First-principles data

1. monoclinic FeGeS (P21/c, no. 14): r²SCAN conventional cell volume 167.9 Å³, number of atoms in the cell 12
2. monoclinic In2AlGaTe3Se (Cm, no. 8): r²SCAN conventional cell volume 498.8 Å³, number of atoms in the cell 16
3. tetragonal La4Au3Li (P4/mmm, no. 123): vdW-DF3-opt1 unit cell volume 212.2 Å³, number of atoms in the cell 8
4. CsRbH2Br2Cl2 (C2): GGA-PBEsol unit cell volume (16 atoms) 478.7 Å³
5. hcp Lu: GGA-PBEsol conventional cell volume 55.05 Å³, number of atoms in the cell 2, volume per atom 27.52 Å³
6. orthorhombic LaFeO3 (Imma, no. 74): r²SCAN unit cell volume (Z = 4) 241.8 Å³
7. BaSrTaMoO6 (F-43m): r2SCAN+rVV10 unit cell volume (40 atoms) 534.0 Å³
8. rhombohedral Cd5Hg2Se7 (R3m, no. 160): r²SCAN cell volume V (hexagonal axes) 1223 Å³, number of formula units Z 3
9. rhombohedral YScN2 (R-3m, no. 166): r2SCAN+rVV10 unit cell volume (hexagonal axes, 12 atoms) 155.0 Å³
10. monoclinic HgN2 (C2/m, no. 12): GGA-PBEsol unit cell volume 153.2 Å³, number of atoms in the cell 6
11. orthorhombic Hf2SnVO8 (Cmm2, no. 35): r²SCAN unit cell volume (Z = 2) 282.0 Å³, volume per atom 11.75 Å³
12. monoclinic Ba2LaNbO6 (C2/m, no. 12): PET-MAD-S 1.6 (machine-learned potential) cell volume (20 atoms) 323.2 Å³, volume per atom 16.16 Å³